Computed values

r2SCAN+U gives andradite garnet Ca3Fe2Si3O12 a mean on-site force constant Φii of Ca of 150 N/m, a mean on-site force constant Φii of Fe of 253 N/m, a mean on-site force constant Φii of Si of 673 N/m and a mean on-site force constant Φii of O of 275 N/m.
r2SCAN+U gives α-quartz-type FePO4 in P3121 a mean on-site force constant Φii of Fe of 361 N/m, a mean on-site force constant Φii of P of 982 N/m and a mean on-site force constant Φii of O of 356 N/m.
r2SCAN gives tetragonal Y2Cu2O2SeS in P4mm, tetragonal a mean on-site force constant Φii of Y of 202 N/m, a mean on-site force constant Φii of Cu of 39 N/m, a mean on-site force constant Φii of O of 196 N/m, a mean on-site force constant Φii of Se of 97 N/m and a mean on-site force constant Φii of S of 107 N/m.
r2SCAN predicts that fergusonite TbNbO4 has a mean on-site force constant Φii of Tb of 219 N/m, a mean on-site force constant Φii of Nb of 602 N/m and a mean on-site force constant Φii of O of 223 N/m.
r2SCAN gives monoclinic KAu(IO3)4 in C2, monoclinic a mean on-site force constant Φii of K of 27 N/m, a mean on-site force constant Φii of Au of 489 N/m, a mean on-site force constant Φii of I of 571 N/m and a mean on-site force constant Φii of O of 218 N/m.
r2SCAN gives rock-salt YSe in Fm-3m a mean on-site force constant Φii of Y of 84 N/m and a mean on-site force constant Φii of Se of 124 N/m.
r2SCAN gives Cd2V2O7 in C2/m a mean on-site force constant Φii of Cd of 128 N/m, a mean on-site force constant Φii of V of 755 N/m and a mean on-site force constant Φii of O of 234 N/m.
r2SCAN predicts that tetragonal SrMn2P2 in I4/mmm, tetragonal has a mean on-site force constant Φii of Sr of 46 N/m, a mean on-site force constant Φii of Mn of 133 N/m and a mean on-site force constant Φii of P of 124 N/m.
r2SCAN predicts that monoclinic TlHPO3 in P21/c, monoclinic has a mean on-site force constant Φii of Tl of 29 N/m, a mean on-site force constant Φii of H of 182 N/m, a mean on-site force constant Φii of P of 897 N/m and a mean on-site force constant Φii of O of 347 N/m.
r2SCAN gives monoclinic Cu8O7 in Cm, monoclinic a mean on-site force constant Φii of Cu of 203 N/m and a mean on-site force constant Φii of O of 210 N/m.
r2SCAN predicts that AlCr4S8 in F-43m has a mean on-site force constant Φii of Al of 179 N/m, a mean on-site force constant Φii of Cr of 155 N/m and a mean on-site force constant Φii of S of 139 N/m.
r2SCAN gives benitoite-type BaSi4O9 a mean on-site force constant Φii of Ba of 84 N/m, a mean on-site force constant Φii of Si of 691 N/m and a mean on-site force constant Φii of O of 368 N/m.
r2SCAN predicts that trigonal AgMgRuF6 in P-31c, trigonal has a mean on-site force constant Φii of Ag of 56 N/m, a mean on-site force constant Φii of Mg of 176 N/m, a mean on-site force constant Φii of Ru of 538 N/m and a mean on-site force constant Φii of F of 118 N/m.
r2SCAN predicts that triclinic AgSn4(PO4)6 in P-1, triclinic has a mean on-site force constant Φii of Ag of 91 N/m, a mean on-site force constant Φii of Sn of 437 N/m, a mean on-site force constant Φii of P of 983 N/m and a mean on-site force constant Φii of O of 359 N/m.
r2SCAN gives C15 YbCo2 a mean on-site force constant Φii of Yb of 115 N/m and a mean on-site force constant Φii of Co of 101 N/m.
r2SCAN+rVV10 gives monoclinic Ba6SeS5 in C2/m, monoclinic a mean on-site force constant Φii of Ba of 72 N/m, a mean on-site force constant Φii of Se of 67 N/m and a mean on-site force constant Φii of S of 60 N/m.
r2SCAN predicts that InRuO4 in P21/c has a mean on-site force constant Φii of In of 254 N/m, a mean on-site force constant Φii of Ru of 496 N/m and a mean on-site force constant Φii of O of 213 N/m.
r2SCAN gives orthorhombic GaCrSe3 in Pnma, orthorhombic a mean on-site force constant Φii of Ga of 163 N/m, a mean on-site force constant Φii of Cr of 160 N/m and a mean on-site force constant Φii of Se of 133 N/m.
r2SCAN gives monoclinic CaAsP in Pm, monoclinic a mean on-site force constant Φii of Ca of 77 N/m, a mean on-site force constant Φii of As of 128 N/m and a mean on-site force constant Φii of P of 119 N/m.
r2SCAN predicts that Na2HPO4 in P21/c has a mean on-site force constant Φii of Na of 55 N/m, a mean on-site force constant Φii of H of 184 N/m, a mean on-site force constant Φii of P of 1038 N/m and a mean on-site force constant Φii of O of 357 N/m.
r2SCAN predicts that cubic VFeSb in F-43m, cubic has a mean on-site force constant Φii of V of 131 N/m, a mean on-site force constant Φii of Fe of 185 N/m and a mean on-site force constant Φii of Sb of 200 N/m.
r2SCAN predicts that rhombohedral CaGeF in R-3m, rhombohedral has a mean on-site force constant Φii of Ca of 87 N/m, a mean on-site force constant Φii of Ge of 148 N/m and a mean on-site force constant Φii of F of 68 N/m.
r2SCAN predicts that orthorhombic Mn2Fe3Al3 in Immm, orthorhombic has a mean on-site force constant Φii of Mn of 144 N/m, a mean on-site force constant Φii of Fe of 136 N/m and a mean on-site force constant Φii of Al of 144 N/m.
r2SCAN gives monoclinic KB3H8 in P21/m, monoclinic a mean on-site force constant Φii of K of 23 N/m, a mean on-site force constant Φii of B of 464 N/m and a mean on-site force constant Φii of H of 146 N/m.
r2SCAN predicts that orthorhombic InO(OH) in Pmn21, orthorhombic has a mean on-site force constant Φii of In of 263 N/m, a mean on-site force constant Φii of O of 255 N/m and a mean on-site force constant Φii of H of 187 N/m.
r2SCAN gives trigonal HgAsO3 in P-31m, trigonal a mean on-site force constant Φii of Hg of 104 N/m, a mean on-site force constant Φii of As of 573 N/m and a mean on-site force constant Φii of O of 271 N/m.
r2SCAN gives trigonal Ca2H3Br in P-3m1, trigonal a mean on-site force constant Φii of Ca of 91 N/m, a mean on-site force constant Φii of H of 49 N/m and a mean on-site force constant Φii of Br of 50 N/m.
r2SCAN predicts that monoclinic NaNd2OsO6 in P21/c, monoclinic has a mean on-site force constant Φii of Na of 98 N/m, a mean on-site force constant Φii of Nd of 195 N/m, a mean on-site force constant Φii of Os of 642 N/m and a mean on-site force constant Φii of O of 188 N/m.
r2SCAN gives monoclinic LaSbO4 in C2/c, monoclinic a mean on-site force constant Φii of La of 203 N/m, a mean on-site force constant Φii of Sb of 539 N/m and a mean on-site force constant Φii of O of 199 N/m.
r2SCAN predicts that orthorhombic BaRuOF4 in Pbcm, orthorhombic has a mean on-site force constant Φii of Ba of 80 N/m, a mean on-site force constant Φii of Ru of 619 N/m, a mean on-site force constant Φii of O of 230 N/m and a mean on-site force constant Φii of F of 114 N/m.
r2SCAN predicts that Ba2Si3O8 in P21/c has a mean on-site force constant Φii of Ba of 91 N/m, a mean on-site force constant Φii of Si of 762 N/m and a mean on-site force constant Φii of O of 326 N/m.
r2SCAN+U gives Mn2V3O8 in C2/m a mean on-site force constant Φii of Mn of 120 N/m, a mean on-site force constant Φii of V of 359 N/m and a mean on-site force constant Φii of O of 208 N/m.